Computed values

r2SCAN run on orthorhombic LuAlO₃ (001), terminated by 2 O over O, from the bulk band edges finished: surface electron affinity = 0.1 eV
r2SCAN run on Si₅C₂N₄ (112̄6) [P6₃cm] (remark: may be polar) finished: surface energy = 3.3 J/m²
r2SCAN+rVV10 run on Nb₃Br₈ [P3̄m1] finished: elastic constant (C11) = 105 GPa, elastic constant (C12) = 28.2 GPa, elastic constant (C13) = 9.9 GPa, elastic constant (C33) = 33.9 GPa, elastic constant (C44) = 7.6 GPa, elastic constant (C14) = -1.6 GPa
r2SCAN run on Y5Co2B6 [R-3m] finished: formation energy = -0.5 eV per atom
PBEsol run on Cd2PbS2Te [I-4m2] finished: formation energy = -0.4 eV per atom
r2SCAN run on RuPt2Al4 [R-3m] finished: bulk modulus = 180 GPa
r2SCAN run on Sc₃NiRh₂Ga₃ [P6̄2m] finished: bulk modulus = 129 GPa
r2SCAN run on ordered Y₂AgGa₀.₅Al₀.₅ [R3̄m] finished: colour CIELAB (L*) = 74, colour CIELAB (a*) = 3, colour CIELAB (b*) = 0.00, colour CIELAB (C*) = 3
PBEsol+DMFT run on ZnNbF₆ [P312], at 20 GPa finished: theoretical band gap = 1.1 eV
HSE06 run on ordered Ba₂SiTe₂.₅Se₁.₅ (100) [P1], terminated by Se (out of TeSe) over Ba₂SiTe₂ and 2 Se, from the bulk band edges finished: surface ionization energy = 5.5 eV
r2SCAN run on Hf₄NbC₂N₃ (010) [Cm], thickness t = 6.8 Å (remark: doubtful) finished: density of states within about 0.2 eV of the Fermi level = 0.276 states/eV per atom
MS-PBEl run on Hf₃InN₂ [P6₃/mmc], Fe incorporated on the In sublattice, substitution level 1/6 finished: density of states within about 0.4 eV of the Fermi level = 0.431 states/eV per atom, spin polarisation near the Fermi level = 9.54 %, net spin moment of the cell = 2.077 μB, largest spin moment on one atom = 2.802 μB
r2SCAN+rVV10 shifted to the HSE06 gap run on Rb2InNpBr6 [P21/c] finished: onset of direct absorption at 1 per μm = 3.62 eV, theoretical onset above band gap = 0.29 eV, onset of direct absorption at 10 per μm = 4.41 eV, direct absorption at 589 nm = 0.00 per μm, efficiency of an ideal solar cell 0.5 μm thick by direct absorption = 0.6 %
r2SCAN run on AgTlVF₆ [F4̄3m] finished: formation energy = -2.5 eV per atom
r2SCAN+rVV10 run on ordered CdTe₀.₇₅Se₀.₂₅ [Pmm2], neutral Te-site vacancy, 1c site (0.5, 0, 0.26), under Te-rich conditions finished: formation energy = 2.7 eV
r2SCAN shifted to the HSE06 gap run on CsBC₂F₈ [P2₁/m] finished: onset of direct absorption at 1 per μm = 8.63 eV, theoretical onset above band gap = 0.27 eV, onset of direct absorption at 10 per μm = 9.54 eV, direct absorption at 589 nm = 0.00 per μm, efficiency of an ideal solar cell 0.5 μm thick by direct absorption = 0.0 %
PBEsol run on MoPt₂Ag [P4/mmm] finished: lowest optical phonon at the zone centre (negative if imaginary) = 92.56 cm⁻¹
r2SCAN+rVV10 run on La₈ZnBi₅ [I4̄] finished: shear modulus = 22.8 GPa, Young's modulus = 58.6 GPa, Poisson ratio = 0.29, density = 7.91 g/cm³, hydrostatic bulk modulus = 45.3 GPa, universal anisotropy index = 0.30
r2SCAN+rVV10 run on Pm-3m LaCd(111) on R-3c CaCO3(10-14) finished: shortest distance across = 2.51 Å, interface dipole = 0.23 eV
r2SCAN run on 211 MAX phase Cr₂AlC finished: resistivity times mean free path along worst axis = 54.7 ×10⁻¹⁶ Ω m²
r2SCAN run on CaGaAl [P6₃mc] finished: absorption of a small sphere in water (400 to 700 nm) = 11 μm²/μm³, absorption of a small sphere in water (700 to 1350 nm) = 1.1 μm²/μm³
r2SCAN+rVV10 run on AgSn₃Te₄ [I4/mmm] finished: width of hyperbolic range = 0.00 eV, mean interband ε2 from 800 to 2500 nm = 28
r2SCAN run on GaVO₄ (011) [Cmcm], terminated by 3 O over O, from the bulk band edges finished: surface electron affinity = 5.1 eV
r2SCAN run on HfNb₂Cr₈Al [R3m] finished: bulk modulus = 220 GPa
r2SCAN+U run on olivine Co₂SiO₄ finished: formation energy = -2.1 eV per atom [experiment: formation enthalpy -1408 kJ/mol (298 K)]
r2SCAN run on Ba2Au5Zn5 [Amm2] finished: nearest neighbours (Au–Zn) = 2.59 Å, nearest neighbours (Ba–Au) = 3.36 Å
HSE12s run on CsCl-type FeSi, (110) plane strained biaxially by +1% finished: energy relative to the unstrained cell = 2.784 meV/atom, mean in-plane stress, positive in tension = 4.429 GPa
r2SCAN+U run on CoGeRuO₆ [P3̄1c] finished: states at the Fermi level per eV per atom of its element (Co 3d) = 0.48, states at the Fermi level per eV per atom of its element (Ge 4s) = 0.008, states at the Fermi level per eV per atom of its element (Ge 4p) = 0.017, states at the Fermi level per eV per atom of its element (Ru 4d) = 0.81, states at the Fermi level per eV per atom of its element (O 2p) = 0.30
BLYP run on InS [Pnnm], +1.5% shear strain between [010] and [001] finished: theoretical band gap = 1.4 eV [experiment: unstrained InS (orthorhombic, Pnnm): band gap 1.9 eV]
r2SCAN+U shifted to the HSE06 gap run on NiSeO₂ [P1] finished: refractive index at long wavelengths = 2.26, electronic permittivity = 5.11, refractive index at 589 nm = 2.48, birefringence at long wavelengths = 0.215, birefringence at 589 nm = 0.393, onset of direct absorption at 1 per μm = 2.41 eV
LDA run on Zr₃Au₂In [P4/mmm] finished: volume = 19 Å³ per atom
PBEsol run on Be₂Zn₃SSe₄ [R3m], at 2 GPa (remark: without LO-TO splitting) finished: highest zone-center phonon frequency = 561 cm⁻¹